DFT results

Calculations on Ni<sub>15</sub>Al<sub>4</sub>Ge (space group P4/mmm) with PBE yield a cell volume V of 225.4 Å³ and a number of atoms in the cell of 20.
With r2SCAN, we obtain for TlBiF<sub>6</sub> (space group R-3m) a cell volume V (hexagonal axes, Z = 3) of 415.7 Å³.